Simulation summary

With WC, we obtain for carbon diselenide (CSe2) in Cmce (remark: doubtful: it includes the strain energy of another functional's geometry) a relative energy vs. the Pbcn polymorph of -9.83 meV per atom.